According to r2SCAN meta-GGA, Cr4 Se8 Si1 in F-43m (at 300 K) has a median free path (heat carriers) of 140 nm, a median speed (heat carriers) of 2.3 km/s and a median lifetime (heat carriers) of 55 ps. According to r2SCAN meta-GGA, Ca1 Ga2 Pd4 Zn1 in R-3m has a formation energy of -0.7 eV per atom. At the r²SCAN+rVV10 level, cubic YB12(100) deposited on cubic Si(100) (remark: this method failed a lab check: work of separation) shows a work of separation of 2.80 J/m². At the PET-OMat-S (machine-learned potential) level, ordered NiMo0.5W0.5Ge2Si2 in C222 (on the lattice of Ti2MoWGe4Si4) (remark: doubtful: the cells may differ in a second way, such as a distortion that only some of them made, so their differences needn't come from the stated change; without LO-TO splitting) shows a highest zone-center phonon of 329 cm⁻¹. At the r2SCAN meta-GGA level, SrY3In4 in P4/mmm shows a theoretical band gap of 0.0 eV. At the DFT (PBEsol) level, a B1 Nb1 W1(100) slab in Cmcm (8.1 Å film) shows a work function of 4.3 eV. At the HSE06 hybrid DFT level, Be2 Ca1 Te3 in Imm2 shows a formation energy of -0.8 eV per atom. At the r²SCAN+rVV10 with HSE06 band edges level, a cubic ScSb(100) contact to tetragonal BaWO4(001) (remark: this method failed a lab check: a barrier's change between two metals on one substrate) shows an electron barrier of 1.33 eV and a hole barrier of 4.89 eV. According to r2SCAN meta-GGA, Mg5 Rh2 Y1 in Immm has a volume of 20 Å³ per atom. According to r²SCAN+rVV10 shifted to the HSE06 gap, Ag1 Te2 Tm1 in P-3m1 (remark: 4f levels left out) has a theoretical onset above band gap of 0.71 eV, an onset of direct absorption at 10 per μm of 2.05 eV, a direct absorption at 589 nm of 14 per μm and an efficiency of an ideal solar cell 0.5 μm thick by direct absorption of 13.7 %. At the r2SCAN meta-GGA level, Ta5Nb4W in P4/mmm (remark: metallic, and in good metals electrons carry most of the heat) shows a bulk over shear modulus of 3.85, a longitudinal sound speed of 4.43 km/s, a transverse sound speed of 1.95 km/s, a mean sound speed of 2.20 km/s, a Debye temperature of 251 K and a minimum lattice thermal conductivity of 0.68 W/(m K). At the r2SCAN meta-GGA level, N1 Se5 Ti4 in C2/m shows a resistivity times mean free path along worst axis of 148 ×10⁻¹⁶ Ω m².